DFT results

CeCu₂NpO₂S₂ (P4mm, tetragonal)
functional: r²SCAN
number of electrons in occupied 3p states per S atom: 4.8
band center ε_3p − E_VBM of occupied S states: -5.22 eV

LuFe₂ (P6₃/mmc, hexagonal)
functional: r²SCAN
number of electrons in occupied 5d states per Lu atom: 2.4
lutetium 5d band centre (filled states only, Fermi level at zero): -1.87 eV
number of electrons in occupied 4f states per Lu atom: 14
lutetium 4f band centre (filled states only, Fermi level at zero): -4.04 eV
number of electrons in occupied 3d states per Fe atom: 6.8
iron 3d band centre (filled states only, Fermi level at zero): -2.03 eV

ScCoPdZn (F4̄3m, cubic)
functional: r²SCAN
number of electrons in occupied 3d states per Sc atom: 2.0
scandium 3d band centre (filled states only, Fermi level at zero): -2.20 eV
number of electrons in occupied 3d states per Co atom: 7.9
cobalt 3d band centre (filled states only, Fermi level at zero): -1.67 eV
number of electrons in occupied 4d states per Pd atom: 9.3
palladium 4d band centre (filled states only, Fermi level at zero): -3.56 eV

Ba₂Ti₂O₅ (Pmmm, orthorhombic)
functional: r²SCAN+U
number of electrons in occupied 5p states per Ba atom: 5.9
barium 5p band centre (filled states only, Fermi level at zero): -13.18 eV
number of electrons in occupied 3d states per Ti atom: 2.1
titanium 3d band centre (filled states only, Fermi level at zero): -4.25 eV
number of electrons in occupied 2p states per O atom: 5.0
oxygen 2p band centre (filled states only, Fermi level at zero): -4.85 eV

Sb₃Te₂S₂ (C2/m, monoclinic)
functional: r²SCAN+rVV10
number of electrons in occupied 5s states per Sb atom: 1.9
antimony 5s band centre (filled states only, Fermi level at zero): -9.23 eV
number of electrons in occupied 5p states per Sb atom: 2.6
number of electrons in occupied 5s states per Te atom: 1.9
tellurium 5s band centre (filled states only, Fermi level at zero): -11.77 eV
number of electrons in occupied 5p states per Te atom: 4.2

NpGa₂ (P6/mmm, hexagonal)
functional: r²SCAN
number of electrons in occupied 4p states per Ga atom: 2.1
gallium 4p band centre (filled states only, Fermi level at zero): -2.55 eV

IrPt₄ (I4/m, tetragonal)
functional: r²SCAN
number of electrons in occupied 5d states per Ir atom: 7.9
iridium 5d band centre (filled states only, Fermi level at zero): -3.32 eV
number of electrons in occupied 5d states per Pt atom: 8.9
platinum 5d band centre (filled states only, Fermi level at zero): -3.69 eV

CoPaON (P4/mmm, tetragonal)
functional: r²SCAN
number of electrons in occupied 3d states per Co atom: 7.7
cobalt 3d band centre (filled states only, Fermi level at zero): -2.89 eV
number of electrons in occupied 6d states per Pa atom: 2.1
protactinium 6d band centre (filled states only, Fermi level at zero): -5.08 eV
number of electrons in occupied 5f states per Pa atom: 1.6
protactinium 5f band centre (filled states only, Fermi level at zero): -3.19 eV

Na₄MoO₅ (P1̄, triclinic)
functional: r²SCAN
number of electrons in occupied 4d states per Mo atom: 3.4
band center ε_4d − E_VBM of occupied Mo states: -4.16 eV
number of electrons in occupied 2p states per O atom: 5.0
band center ε_2p − E_VBM of occupied O states: -2.06 eV

C₁₂H₁₆N₆O₂ (C2/c, monoclinic)
functional: r²SCAN+rVV10
number of electrons in occupied 2p states per N atom: 3.7
band center ε_2p − E_VBM of occupied N states: -4.63 eV

KNaBa2(BO3)2 (C2/m)
functional: r²SCAN
number of electrons in occupied 3p states per K atom: 5.9
band center ε_3p − E_VBM of occupied K states: -12.15 eV
number of electrons in occupied 5p states per Ba atom: 5.9
band center ε_5p − E_VBM of occupied Ba states: -10.87 eV
number of electrons in occupied 2p states per B atom: 1.1
band center ε_2p − E_VBM of occupied B states: -3.82 eV

Hf2ZrTi3N6 (C2/m)
functional: r²SCAN
number of electrons in occupied 2p states per N atom: 4.2
nitrogen 2p band centre (filled states only, Fermi level at zero): -5.55 eV

Nb₅GaGe₂ (I4/mcm, tetragonal)
functional: r²SCAN
number of electrons in occupied 4d states per Nb atom: 4.3
niobium 4d band centre (filled states only, Fermi level at zero): -2.15 eV
number of electrons in occupied 4s states per Ga atom: 1.0
gallium 4s band centre (filled states only, Fermi level at zero): -7.31 eV
number of electrons in occupied 4p states per Ga atom: 2.3
gallium 4p band centre (filled states only, Fermi level at zero): -3.19 eV

Hf₆PtZn₅ (Immm, orthorhombic)
functional: r²SCAN
number of electrons in occupied 5d states per Hf atom: 3.5
hafnium 5d band centre (filled states only, Fermi level at zero): -2.37 eV
number of electrons in occupied 5d states per Pt atom: 8.8
platinum 5d band centre (filled states only, Fermi level at zero): -4.35 eV
number of electrons in occupied 3d states per Zn atom: 9.9
zinc 3d band centre (filled states only, Fermi level at zero): -7.69 eV

RbLu(SeO₃)₂ (P6₃mc, hexagonal)
functional: r²SCAN
number of electrons in occupied 4p states per Se atom: 2.1
band center ε_4p − E_VBM of occupied Se states: -4.68 eV
number of electrons in occupied 2p states per O atom: 4.9
band center ε_2p − E_VBM of occupied O states: -2.43 eV

PdAu₈In₂ (C2/m, monoclinic)
functional: r²SCAN
number of electrons in occupied 5p states per In atom: 2.3
indium 5p band centre (filled states only, Fermi level at zero): -4.40 eV